{"compound": "Ba₃SnSb₂O₉", "space_group": "P3̄m1", "method": "DFT-r2SCAN", "ΔE_hull [meV atom⁻¹]": 72, "cohesive energy [eV/atom]": 4.93, "DOS(EF) [per eV per atom]": 0.07, "bare Sommerfeld coefficient [mJ/(mol K²)]": 2.6, "density [g/cm^3]": 6.84, "heat of formation with spin-orbit effects included [eV/atom]": -2.253}
{"compound": "Rb₅Ce₂Br₁₂", "space_group": "C2/m", "method": "r²SCAN+U", "ΔE_hull [meV atom⁻¹]": 87, "DOS(EF) [per eV per atom]": 0.48, "bare Sommerfeld coefficient [mJ/(mol K²)]": 21.5, "density [g/cm^3]": 3.77}
{"compound": "Sr3Au2Al9", "space_group": "Immm", "method": "DFT-r2SCAN", "ΔE_hull [meV atom⁻¹]": 104, "cohesive energy [eV/atom]": 3.55, "DOS(EF) [per eV per atom]": 0.35, "bare Sommerfeld coefficient [mJ/(mol K²)]": 11.6, "density [g/cm^3]": 4.98, "heat of formation with spin-orbit effects included [eV/atom]": -0.373}
{"compound": "lithium monoboride (LiB)", "space_group": "P6₃/mmc", "method": "DFT-r2SCAN", "ΔE_hull [meV atom⁻¹]": 31, "cohesive energy [eV/atom]": 4.09, "DOS(EF) [per eV per atom]": 0.17, "bare Sommerfeld coefficient [mJ/(mol K²)]": 0.82, "density [g/cm^3]": 1.36}
{"compound": "Y₂CoRh", "space_group": "Amm2", "method": "DFT-r2SCAN", "ΔE_hull [meV atom⁻¹]": 108, "cohesive energy [eV/atom]": 5.03, "DOS(EF) [per eV per atom]": 0.35, "bare Sommerfeld coefficient [mJ/(mol K²)]": 3.32, "density [g/cm^3]": 6.64}
{"compound": "NiCu₆Zn₅", "space_group": "Immm", "method": "DFT-r2SCAN", "ΔE_hull [meV atom⁻¹]": 29, "cohesive energy [eV/atom]": 3.04, "DOS(EF) [per eV per atom]": 0.29, "bare Sommerfeld coefficient [mJ/(mol K²)]": 8.2, "density [g/cm^3]": 8.73}
{"compound": "Ca2CoFeO6", "space_group": "P-1", "method": "r²SCAN+U", "ΔE_hull [meV atom⁻¹]": 62, "DOS(EF) [per eV per atom]": 0.04, "bare Sommerfeld coefficient [mJ/(mol K²)]": 0.9, "density [g/cm^3]": 4.54}
{"compound": "YMgInAl", "space_group": "Pmmm", "method": "DFT-r2SCAN", "ΔE_hull [meV atom⁻¹]": 51, "cohesive energy [eV/atom]": 3.38, "DOS(EF) [per eV per atom]": 0.29, "bare Sommerfeld coefficient [mJ/(mol K²)]": 2.68, "density [g/cm^3]": 4.73}